DFT results

[GGA-PBEsol] Ruddlesden-Popper ZrSr2O4: conventional cell volume = 214.0 Å³, number of formula units Z = 2
[GGA-PBEsol] strontium nitride hydride [No. 164]: volume of the unit cell (4 atoms) = 75.86 Å³, volume per atom = 18.96 Å³
[MACE-MPA-0 (machine-learned potential)] MgPb2N6Ge6O6 [No. 148]: cell volume (hexagonal axes, Z = 3) = 1057 Å³
[r²SCAN+D3(BJ)-ATM] monoclinic hafnia: volume of the conventional unit cell (Z = 4) = 137.7 Å³, volume per atom = 11.47 Å³
[r²SCAN+rVV10] Bi2Pb5O4F8 [No. 44]: cell volume = 646.0 Å³, number of formula units Z = 2, volume per atom = 17.00 Å³
[r²SCAN+rVV10] wurtzite GaP [P63mc]: unit cell volume = 80.32 Å³, number of formula units Z = 2
[GGA-PBE] fct iron platinum: conventional cell volume = 28.04 Å³, number of atoms in the cell = 2, volume per atom = 14.02 Å³
[GGA-PBEsol] HfRh5 [Cmmm]: cell volume (12 atoms) = 174.1 Å³